Computed values

Pt₇Zn₁₂ in Pbam
functional: r²SCAN
average Bader volume per Pt atom: 19.7 Å³
average Bader volume per Zn atom: 11.6 Å³

Sc₄MgIn₅ in P4/mmm
functional: r²SCAN
average Bader volume per Sc atom: 14.0 Å³
average Bader volume per Mg atom: 7.6 Å³
average Bader volume per In atom: 32.0 Å³